Within DFT-HSE06, Mn2GeCl6 in C2/m is found to have a theoretical band gap of 4.36 eV.

Gd<sub>3</sub>Si<sub>7</sub> in Cmmm was studied in DFT-PBEsol, where its theoretical band gap equals 0.00 eV.

srilankite ZrTi<sub>2</sub>O<sub>6</sub> was studied in DFT-HSE06, where its theoretical band gap equals 4.87 eV.

B<sub>2</sub>S<sub>2</sub>O<sub>9</sub> in C2 was studied in DD-r2SCANH, where its theoretical band gap equals 11.67 eV.

Within DFT-HSE06, TaNbCo<sub>2</sub>Si<sub>4</sub> in P-4m2 is found to have a theoretical band gap of 0.00 eV.

MgHf<sub>2</sub>C in R-3m was studied in r2SCAN+SOC, where its theoretical band gap equals 0.00 eV.

NbSn<sub>3</sub>S<sub>8</sub> in P-3m1 was studied in HSE06+D3(BJ), where its theoretical band gap equals 0.00 eV.

Within HISS, CdZn<sub>3</sub>Ge<sub>2</sub>O<sub>8</sub> in R-3m (keeping the CdZn<sub>3</sub>Sn<sub>2</sub>O<sub>8</sub> lattice) is found to have a theoretical band gap of 3.35 eV.

When Ti0.625Mo0.375 (alloy, bcc, Im-3m) is measured, the band gap is 0 eV (a metal, no gap). Ti<sub>5</sub>Mo<sub>3</sub> in Im-3m was studied in PBEsol+DMFT, where its theoretical band gap equals 0.00 eV.

FePb2C6N6 in P-3 was studied in HISS, where its theoretical band gap equals 5.32 eV.

Within DFT-HSE06, TlCdTeCl in P3m1 is found to have a theoretical band gap of 2.45 eV.

Pr2RuOsP2O2 in P-4m2 was studied in DFT-HSE06 (remark: 4f levels left out), where its theoretical band gap equals 0.00 eV.

Zr<sub>2</sub>Mn<sub>3</sub>Fe in C2 was studied in DFT-r2SCAN, where its theoretical band gap equals 0.00 eV.

Within DFT-HSE06, Rb<sub>2</sub>SiS<sub>3</sub> in C2/m is found to have a theoretical band gap of 3.91 eV.

A statistically disordered mixed crystal of Zr<sub>0.625</sub>Hf<sub>0.375</sub>O<sub>2</sub> in P2<sub>1</sub>/c was studied in DFT-HSE06, where its theoretical band gap equals 5.31 eV.

C<sub>13</sub>H<sub>28</sub>N<sub>2</sub>O<sub>13</sub> in P1 was studied in r2SCAN+rVV10, where its theoretical band gap equals 5.70 eV.

tetragonal zircon BiVO4 in I41/amd (+1.6% uniaxial strain along [100]) was studied in PBE0, where its theoretical band gap equals 4.67 eV.

When Cs2O (R-3m) is measured, the band gap is 2.0 eV (n-type). Within TPSS, the (11-20) face of anti-CdCl2-type Cs<sub>2</sub>O in R-3m (12.4 Å slab) is found to have a theoretical band gap of 0.97 eV.

In experiments on BP (F-43m), the band gap is 2.0 eV (adamantine, 300 K). zinc blende BP in F-43m was studied in DFT-HSE06, where its theoretical band gap equals 1.96 eV.

PaTiO<sub>4</sub>Cl in C2/m was studied in DFT-r2SCAN, where its theoretical band gap equals 2.90 eV.

Within DFT-HSE06, NaTl(SeO4)2 in C2/m is found to have a theoretical band gap of 3.30 eV.

SrMg2Cd6 in Immm was studied in DFT-r2SCAN, where its theoretical band gap equals 0.00 eV.

LiRuF6 in P312 was studied in DD-PBE0, where its theoretical band gap equals 5.97 eV.

C<sub>16</sub>H<sub>14</sub>Cu<sub>2</sub>I<sub>2</sub>N<sub>4</sub>S<sub>2</sub> in P2<sub>1</sub>/c was studied in DFT-HSE06, where its theoretical band gap equals 2.52 eV.

Within WC, HfSn2C3 in P3m1 is found to have a theoretical band gap of 1.20 eV.

NaLiCoSnO<sub>4</sub> in P2/m was studied in DFT-HSE06, where its theoretical band gap equals 2.90 eV.

Within LDA+U, K2UO4 in I4/mmm is found to have a theoretical band gap of 3.10 eV.

Within DFT-HSE06, Pb<sub>3</sub>ZnS<sub>2</sub>Se<sub>2</sub> in R3m is found to have a theoretical band gap of 0.51 eV.

Rh<sub>10</sub>SnPb in C2/m (uniaxial strain ∥ [100]: -2%) was studied in DFT-HSE06, where its theoretical band gap equals 0.00 eV.

Within DFT-r2SCAN, NaAu<sub>3</sub>O<sub>4</sub> in C2/m is found to have a theoretical band gap of 0.27 eV.

Within DFT-HSE06, MgIn2GeN4 in I-42m is found to have a theoretical band gap of 1.95 eV.

When Co2Si (Pnma) is measured, the band gap is 0 eV (metallic, no gap). Within DFT-r2SCAN, Co<sub>2</sub>Si in Pnma (non-spin-polarized) is found to have a theoretical band gap of 0.00 eV.